Li4Be3P3O12Cl sodalite was studied in r2SCAN meta-GGA, where its constant-volume heat capacity (Cv, 50 K) equals 32 J/(mol K), its constant-volume heat capacity (Cv, 100 K) equals 108 J/(mol K), its constant-volume heat capacity (Cv, 200 K) equals 253 J/(mol K), its constant-volume heat capacity (Cv, 298 K) equals 350 J/(mol K), its constant-volume heat capacity (Cv, 600 K) equals 488 J/(mol K) and its constant-volume heat capacity (Cv, 1000 K) equals 538 J/(mol K).
Within PBEsol+DMFT, MoW2AlN4 (P3m1) is found to have an electronic heat capacity coefficient of 13.600 mJ/(mol K²).
ScHfSn (P4/nmm) was studied in r2SCAN meta-GGA, where its convex hull distance ΔE_hull equals 6 meV/atom, its cohesive energy equals 5.11 eV atom⁻¹, its density of states at the Fermi energy equals 0.52 per eV per atom, its Sommerfeld parameter γ from the bare DOS at EF equals 3.66 mJ/(mol K²), its volumetric mass density equals 8.12 g cm⁻³ and its formation energy E_f calculated with spin–orbit coupling (SOC) equals -0.558 eV atom⁻¹.
Within PBEsol+DMFT, cubic Ni7W (Fm-3m, #225) is found to have an electronic heat capacity coefficient of 22.920 mJ/(mol K²).
Within r2SCAN+U, triclinic MnCs3O3 (P-1, #2) is found to have a vibrational entropy at 50 K of 48.3 J/(mol K), a vibrational entropy at 100 K of 109.2 J/(mol K), a vibrational entropy at 200 K of 194.6 J/(mol K), a vibrational entropy at 298 K of 254.1 J/(mol K), a vibrational entropy at 600 K of 368.2 J/(mol K) and a vibrational entropy at 1000 K of 455.7 J/(mol K).
Within PBEsol+DMFT, TiRuFeAl (F-43m) is found to have an electronic heat capacity coefficient of 16.636 mJ/(mol K²).
Within r2SCAN+rVV10, tetragonal RhLaSb2 (P4/nmm, #129) is found to have a convex hull distance ΔE_hull of 77 meV/atom, a cohesive energy of 4.87 eV atom⁻¹, a density of states at the Fermi energy of 0.60 per eV per atom, a Sommerfeld parameter γ from the bare DOS at EF of 5.72 mJ/(mol K²), a volumetric mass density of 8.05 g cm⁻³ and a formation energy E_f calculated with spin–orbit coupling (SOC) of -0.958 eV atom⁻¹.
Within PBEsol+DMFT, gamma′-Ni3Al (Pm-3m) (+1% uniaxial strain along [001]) is found to have an electronic heat capacity coefficient of 21.400 mJ/(mol K²). Experimentally, unstrained Ni3Al (Cu3Au type, Pm-3m) has a Sommerfeld coefficient of 26 mJ/(mol K²).